* K2ThTeO6 (Fm-3m): r2SCAN meta-GGA computed direct band gap 4.00 eV, computed E_gap with SO coupling 3.98 eV
* MgTi8O16 (P1): HSE06 hybrid DFT computed direct band gap 1.17 eV
* RaHgO2 (R-3m): HSE06 hybrid DFT computed direct band gap 3.91 eV, computed E_gap with SO coupling 3.51 eV, computed Eg^dir (with SOC) 3.70 eV
* Ba4MnGa2S6F4 (Cmce): HSE06 hybrid DFT computed direct band gap 3.91 eV